{"compound": "Y4SnSbTe2", "space_group": "No. 10", "method": "r²SCAN+rVV10", "permittivity at 633 nm (ε1)": 7.1, "permittivity at 633 nm (ε2)": 9.7}